DFT results

Task: estimate the r2SCAN+rVV10 result for Pm-3n W(100) on Fm-3m PbTe(100).
Answer: closest atomic contact across the interface 2.75 Å and interface dipole Δ 0.800 eV

Task: estimate the r²SCAN result for triclinic RbZn2HP2O8 (space group P-1).
Answer: Rb phonon band center 79 cm-1, Zn phonon band center 187 cm-1, H phonon band center 1613 cm-1, P phonon band center 641 cm-1 and O phonon band center 502 cm-1

Task: estimate the r²SCAN result for Hf2Ta4Al3C3 (space group C2/c).
Answer: C 2p electron count per atom (filled states) 3.2 and mean energy of the filled carbon 2p states measured from the Fermi level -4.70 eV

Task: estimate the r2SCAN+U result for BiCoF6 (space group P-1).
Answer: E above hull 51 meV per atom, crystal density 5.41 g/cm^3 and E_form (SOC) -2.252 eV atom⁻¹

Task: estimate the r²SCAN result for Dy2Mn12P7 (space group P-6) (remark: metallic, and in good metals electrons carry most of the heat).
Answer: ratio of bulk modulus to shear modulus 1.14, longitudinal wave velocity 5.35 km s⁻¹, sound velocity vT (shear mode) 3.40 km s⁻¹, mean sound speed 3.74 km s⁻¹, ΘD 461 K and minimum phonon thermal conductivity 1.2 W/(m·K)

Task: estimate the r²SCAN result for orthorhombic MgSrBaAsP (space group Cmc21).
Answer: refractive index na (E ∥ a) 2.731, refractive index for light polarized along the b axis 2.715 and refractive index nc (E ∥ c) 2.757

Q: What does r2SCAN+rVV10 give for triclinic rubidium yttrium indium selenide (RbY3In2Se6) (space group P-1)?
A: The magnetization M is 0.0 μ_B/atom.

Task: estimate the DFT-LDA result for orthorhombic calcium magnesium oxide (Ca2MgO3) (space group Immm) (under 4.5 GPa).
Answer: mean atomic volume 11 Å^3/atom

Task: estimate the r²SCAN result for monoclinic mercury thallium lead bromide (HgTl2PbBr4) (space group C2/m) (-0.75% equibiaxial strain in (010)).
Answer: minimum optical phonon frequency ω_min at the Γ point (imaginary modes negative) 18.14 cm-1, average ε∞ 5.283 and zero-frequency electronic refractive index (directional average) 2.299

Q: What does r²SCAN give for half-Heusler SnPdTi?
A: The maximum Pockels coefficient r_max is 1.26 pm/V, the largest EO figure of merit n³r is 127 pm/V, the largest n³r divided by the dielectric constant along the field is 4.66 pm/V and the refr. index is 4.658.

Q: What does r²SCAN give for NiPt5Fe2 (space group I4/mmm) (-2.4% biaxial strain in the (001) plane)?
A: The minimum optical phonon frequency ω_min at the Γ point (imaginary modes negative) is 61.35 cm-1.

Task: estimate the r2SCAN+rVV10 result for monoclinic C8H4Cu3N7 (space group C2/c).
Answer: shear modulus μ 20.6 GPa, modulus of elasticity in tension 54.8 GPa, ν 0.33, crystal density 2.71 g/cm^3, bulk modulus B 38.5 GPa and universal anisotropy index (5G_V/GR + KV/KR − 6) 5.1

Q: What does r2SCAN+rVV10 give for Pm-3m NiAl(110) on C2/m GaTe(20-1)?
A: The closest atomic contact across the interface is 2.55 Å and the interface dipole Δ is 0.69 eV.

Task: estimate the r²SCAN result for monoclinic barium silver ruthenium oxide (BaAgRu2O8) (space group C2/m).
Answer: Drude plasma frequency 0.81 eV, rms Fermi velocity ⟨v_F²⟩^(1/2) 0.96 ×10⁵ m/s, resistivity–mean free path product (ρλ) 78.9 ×10⁻¹⁶ Ω m², lowest plasma frequency ωp 0.48 eV, Drude plasma energy (maximum over directions) 1.15 eV and ρλ product along the best axis 42.2 ×10⁻¹⁶ Ω m²

Task: estimate the r²SCAN result for orthorhombic intermetallic SrCoZn (space group Imma).
Answer: optical reflectivity R at 450 nm 55 %, optical reflectivity R at 550 nm 56 %, optical reflectivity R at 633 nm 55 % and optical reflectivity R at 650 nm 55 %

Task: estimate the r²SCAN result for Sc6Ni2Si (space group Immm).
Answer: magnetization M 0.0 μ_B/atom

Q: What does r2SCAN + SOC give for tetragonal SnCaS2F (space group P4/nmm) (remark: The undoped crystal's own electrons and holes change the coefficient by 10 μV/K or more up to 10²¹ per cm³ at 300 K, up to 10²¹ at 600 K and up to 10²¹ at 900 K, and the second set's often at heavier doping and lower temperature too. Those values, of which some even have their sign reversed, hang on the overlap, and on giving electrons and holes the same relaxation time. r2SCAN can close a real gap)?
A: The Seebeck coefficient S (undoped, DOS scattering, 300 K) is -1 μV K⁻¹ and the Seebeck coefficient S (undoped, DOS scattering, 600 K) is -1 μV K⁻¹.

Task: estimate the PET-OMat-S (machine-learned potential) result for Ba2ReH7 (space group Cm) (-0.8% biaxial strain in the (001) plane).
Answer: average in-plane stress (tensile positive) -0.675 GPa

Task: estimate the r2SCAN+rVV10 result for the Ni3P(101)/As2O5(110) interface (remark: this method failed a lab check: work of separation).
Answer: separation work 1.70 J m-2

Task: estimate the r²SCAN result for the (2 0 -1) surface of monoclinic intermetallic Mg2Al7 (space group C2/m).
Answer: γ_surf 0.9 J m-2

Task: estimate the r2SCAN+rVV10 result for orthorhombic AgYBaTeSe2 (space group Cmcm) (remark: elastically unstable).
Answer: elastic constant C44 -16.9 GPa, elastic constant C55 24.2 GPa and elastic constant C66 35.1 GPa

Task: estimate the r2SCAN+rVV10 result for CsSr2Cl5 (space group Immm).
Answer: bulk modulus K 26 GPa

Task: estimate the r2SCAN with HSE06's shift result for a-Al24.2Hf16.1O41.8N17.9 (remark: a learned potential made the glass).
Answer: theoretical optical band gap Eg from the Tauc plot 4.362 eV and refractive index at 633 nm 2.036

Task: estimate the r²SCAN result for orthorhombic lithium terbium oxide (LiTbO2) (space group Pnma).
Answer: mean net atomic charge of Li from Bader analysis 0.88 e, mean net atomic charge of Tb from Bader analysis 2.14 e and mean net atomic charge of O from Bader analysis -1.51 e